Simulation summary

Q: What does BEEF-vdW give for Lu2SnN (R-3m)?
A: The volume of the unit cell (hexagonal axes) is 234.2 Å³ and the number of atoms in the cell is 12.

Q: What does DFT (r2SCAN) give for Sn$_{4}$Sc$_{5}$ (C2/m)?
A: The unit-cell volume is 413.4 Å³ and the number of formula units Z is 2.

Q: What does EAM (force field) give for Mg2PtAl (P63/mmc)?
A: The unit cell volume is 160.8 Å³, the number of formula units Z is 2 and the volume per atom is 20.10 Å³.

Task: estimate the r2SCAN+rVV10 result for CsNa$_{3}$P$_{4}$O$_{12}$·4H$_{2}$O (Imm2).
Answer: unit-cell volume 756.5 Å³ and number of formula units Z 2

Q: What does DFT (LDA) give for BiIn$_{4}$P$_{3}$ (P$\bar{4}$3m)?
A: The unit cell volume is 217.5 Å³, the number of formula units Z is 1 and the volume per atom is 27.19 Å³.

Task: estimate the MS-PBEl result for GaRuSr$_{2}$ (R3m).
Answer: volume of the unit cell (hexagonal axes, 12 atoms) 401.1 Å³

Task: estimate the r2SCAN+rVV10 result for LiHSO4 (P1).
Answer: cell volume 75.25 Å³ and number of atoms in the cell 7

Q: What does DFT (r2SCAN) give for Sc$_{2}$AsS (I4$_{1}$/amd)?
A: The cell volume V is 306.2 Å³, the number of formula units Z is 4 and the volume per atom is 19.14 Å³.